DFT results

La3In2Ga4 [C2/m, No. 12] | DFT-r2SCAN | elastic modulus c44 52.9 GPa | elastic modulus c55 44.0 GPa | elastic modulus c66 47.0 GPa | elastic modulus c15 -13.9 GPa | elastic modulus c25 -3.7 GPa | elastic modulus c35 -13.0 GPa
Y4ZrAl5 [P4/mmm] | DFT-r2SCAN | elastic modulus c11 80.6 GPa | elastic modulus c12 75.0 GPa | elastic modulus c13 56.9 GPa | elastic modulus c33 99.4 GPa | elastic modulus c44 68.0 GPa | elastic modulus c66 72.6 GPa
Ba2SrUO6 [P2_1/c, No. 14] | DFT-r2SCAN | elastic modulus c46 5.5 GPa
NaCu3V4O12 [Im-3, No. 204] | DFT-r2SCAN | elastic modulus c11 448 GPa | elastic modulus c12 133 GPa | elastic modulus c44 109 GPa
Ag2PtF8 [C2/m, No. 12] | DFT-r2SCAN | elastic modulus c46 -2.4 GPa
ordered CaGe0.5Si0.5 [Amm2, No. 38] | DFT-r2SCAN | elastic modulus c44 33.8 GPa | elastic modulus c55 38.0 GPa | elastic modulus c66 51.8 GPa
Y3Pd2Ge4 [C2/m, No. 12] | DFT-r2SCAN | elastic modulus c11 144 GPa | elastic modulus c12 98.7 GPa | elastic modulus c13 59.1 GPa | elastic modulus c22 171 GPa | elastic modulus c23 47.6 GPa | elastic modulus c33 204 GPa
SmOs4B4 [P4_2/n, No. 86] | DFT-r2SCAN | elastic modulus c11 351 GPa | elastic modulus c12 246 GPa | elastic modulus c13 198 GPa | elastic modulus c33 488 GPa | elastic modulus c44 125 GPa | elastic modulus c66 128 GPa